We ran PBE on CuPN₂ [#131] and found that its unit cell volume is 86.64 Å³, its number of formula units Z is 2 and its volume per atom is 10.83 Å³.
We ran SevenNet-l3i5 (machine-learned potential) on In3NPAs [P3m1] and found that its unit cell volume (12 atoms) is 283.7 Å³.